Simulation summary

zincblende AlAs in F4̄3m, no. 216, Al vacancy (V_Al)
functional: DFT (r2SCAN)
remark: v_Al(+1) can rearrange into a lower defect; v_Al can rearrange into a lower defect
ε(+/0) − E_v: -0.07 eV

Dy2GeO5 in C2/c
functional: hybrid DFT (HSE06)
ε_inf: 3.34
optical index n: 1.83
n_max − n_min: 0.023
reflectance R (hν < E_g): 0.086
electronic polarisability: 11.7 Å³ per formula unit

CaGa2S4 in I422
functional: hybrid DFT (HSE06)
calculated band gap E_g: 3.8 eV
experiment: CaGa2S4 (orthorhombic, Fddd): band gap = 4.2 eV

Ca₂P₆O₁₇ in P2₁, no. 4
functional: r2SCAN+rVV10
modulus of rigidity (G): 31 GPa
modulus of elasticity: 76 GPa

Fe₂Al in Cmcm, no. 63
functional: DFT (r2SCAN)
ω_p: 5.17 eV
√⟨v_F²⟩: 5.33 ×10⁵ m/s
figure of merit ρ_0λ: 11.7 ×10⁻¹⁶ Ω m²
minimum plasma frequency: 4.88 eV
plasma frequency along the direction where it is highest: 5.53 eV
ρ × λ (best axis): 11.7 ×10⁻¹⁶ Ω m²

CsMn₂InBr₆ in C2/c, no. 15
functional: r2SCAN+U+rVV10
formation energy relative to the convex hull: 90 meV/atom
D_calc: 4.02 g cm⁻³

Be₂Sn₂As₃P in C2, no. 5, Sn-site Cr (Cr_Sn)
functional: hybrid DFT (HSE06)
ε(0/-) − E_v: 0.43 eV
E_c − ε(0/-): 0.93 eV
ε(-/2-) − E_v: 1.09 eV
E_c − ε(-/2-): 0.27 eV

Ni₅GeB in P4/mmm, no. 123
functional: DFT (r2SCAN)
electric field gradient V_zz at Ge: -0.14 ×10²¹ V/m²
quadrupole asymmetry parameter for germanium: 0.00
magnitude of the Ge quadrupole coupling constant: 0.664 MHz
position of the highest-frequency peak in the germanium NQR spectrum: 0.111 MHz
electric field gradient V_zz at B: 0.23 ×10²¹ V/m²
quadrupole asymmetry parameter for boron: 0.00

Y3PdPt2Sn3 in P-62m
functional: DFT (r2SCAN)
unscreened Drude plasma frequency ħω_p: 3.14 eV
minimum unscreened plasma energy over polarizations: 2.60 eV
lowest bulk plasmon energy: 14.44 eV
solar absorptance of an opaque sample: 47 %
VLT (10 nm film): 26 %
hyperbolic spectral bandwidth Δ(ħω): 0.00 eV

YRh₄P₃ in P4/mmm, no. 123, on the lattice of CaRh4P3
functional: r2SCAN+SOC
average DOS within approximately ±0.2 eV of the Fermi level: 0.431 states/eV per atom

TlAlSe₂ in C2/c, no. 15
functional: r2SCAN+rVV10
E_f: -0.9 eV/atom

IrWO₆ in P2₁/c, no. 14
functional: DFT (r2SCAN)
DOS(E_F) (with SOC): 0.20 per eV per atom
cohesive energy E_c including the spin-orbit interaction: 5.29 eV/atom

ScNi6Sn6 in P6/mmm
functional: DFT (r2SCAN)
E_f: -0.2 eV/atom

La₃ONS₂ in C2/m, no. 12, p-type carriers
functional: r2SCAN+SOC
Seebeck coefficient at 300 K and a carrier concentration of 1e+18 cm⁻³: 716 uV/K
Seebeck coefficient at 300 K and a carrier concentration of 1e+19 cm⁻³: 518 uV/K
Seebeck coefficient at 300 K and a carrier concentration of 1e+20 cm⁻³: 323 uV/K
Seebeck coefficient at 300 K and a carrier concentration of 1e+21 cm⁻³: 143 uV/K

NdAsO₄ in P2₁/c, no. 14
functional: DFT (r2SCAN)
conduction-band density-of-states effective mass: 0.48 m0
effective density of states for electrons at T = 300 K: 8.4e+18 per cm³
energy separation to the next conduction band: 0.71 eV
hole eff. mass: 6.2 m0
valence band DOS mass: 6.8 m0
effective DOS N_v (T = 300 K): 4.5e+20 per cm³

RuCuP in Pmn2₁, no. 31
functional: DFT (r2SCAN)
4d orbital population per Ru atom (occupied states): 7.3
occupied Ru 4d band centre relative to E_F: -2.99 eV
3d orbital population per Cu atom (occupied states): 9.7
occupied Cu 3d band centre relative to E_F: -3.26 eV
3p orbital population per P atom (occupied states): 3.6
occupied P 3p band centre relative to E_F: -5.37 eV

CaZrO3 in P4mm
functional: hybrid DFT (HSE06)
calculated band gap E_g: 5.1 eV

orthorhombic Si₂N₂O(100)/orthorhombic SiS₂(100)
functional: r2SCAN+rVV10
shortest nearest-neighbor distance across the interface: 1.64 angstrom

Sr5Ge2N6 in C2/c, interstitial N
functional: r2SCAN with HSE06 band edges
remark: further charges may be stable
E_c − ε(3+/2+): 2.11 eV
E_c − ε(2+/+): 1.82 eV
ε(+/0) − E_v: 1.22 eV
E_c − ε(+/0): 1.29 eV

Ge₁₁In₁₁Te₇₈ glass
functional: DFT (r2SCAN)
remark: a learned potential made the glass
static relative permittivity ε_r: 31.954

Y₅AlSi₅ in Cmcm, no. 63
functional: DFT (r2SCAN)
absorption cross section per particle volume (C_abs/V) for a small sphere immersed in water, 400 to 700 nm: 13 μm²/μm³
absorption cross section per particle volume (C_abs/V) for a small sphere immersed in water, 700 to 1350 nm: 6.0 μm²/μm³

Sr₃Cu₂Ga₄ in C2/m, no. 12
functional: DFT (r2SCAN)
D_calc: 5.04 g cm⁻³

Y₆Ag₃Al in P2₁/m, no. 11
functional: DFT (r2SCAN)
4d orbital population per Y atom (occupied states): 2.1
occupied Y 4d band centre relative to E_F: -1.50 eV
4d orbital population per Ag atom (occupied states): 9.7
occupied Ag 4d band centre relative to E_F: -5.27 eV
3p orbital population per Al atom (occupied states): 2.6
occupied Al 3p band centre relative to E_F: -1.70 eV

Ta₃AlB₄ in Pmmm, no. 47
functional: DFT (r2SCAN)
K_0: 257 GPa